DFT results

- Zr<sub>2</sub>TaC<sub>3</sub> [P-3m1]: rev-vdW-DF2 volume 12 Å³ per atom
- K<sub>2</sub>Na<sub>2</sub>SiSe<sub>4</sub> [Ccc2]: r2SCAN+rVV10 volume 29 Å³ per atom
- In<sub>2</sub>GaAlN<sub>4</sub> [P-42m]: GGA-PBEsol volume 13 Å³ per atom
- NaHgIn4 [Pmmm]: r²SCAN volume 26 Å³ per atom